r²SCAN predicts that HfTi2Zr6Ag3 (Cmmm) has a ΔH_f of -0.06 eV/atom.